Calculations on Y4PtGa3 in Imm2 with linear response in r²SCAN yield an electron-phonon coupling λ of 0.38.
With r²SCAN+rVV10, we obtain for Ta$_{2}$Cs$_{3}$S$_{11}$ in P2$_{1}$/c an electron mass (at 2° from a) of 4.0 m_e, an electron mass (along b) of 7.3 m_e and an electron mass (at 2° from the normal to the ab plane) of 49 m_e.
Calculations on Ba3Al2Si4 in C2/m with DFT (r2SCAN) (remark: metallic, and in good metals electrons carry most of the heat) yield a bulk over shear modulus of 1.31, a longitudinal sound speed of 5.24 km/s, a transverse sound speed of 3.22 km/s, a mean sound speed of 3.56 km/s, a Debye temperature of 354 K and a minimum lattice thermal conductivity of 0.73 W/(m K).
With DFT (r2SCAN), we obtain for Mo$_{3}$Ti$_{2}$Si$_{4}$ in P2$_{1}$/c a permittivity at 633 nm (ε1) of -0.15 and a permittivity at 633 nm (ε2) of 16.